Simulation summary

With r2SCAN, we obtain for an isolated Mn impurity in Ti15MnSi16 (titanium manganese silicide) (Cm) a heat of solution of the dopant of 0.17 eV, a heat of solution of the dopant at saturation of 0.84 eV, a change of volume by one atom of the dopant of -1.5 Å³ and a binding energy of the dopant with a vacancy of 0.24 eV.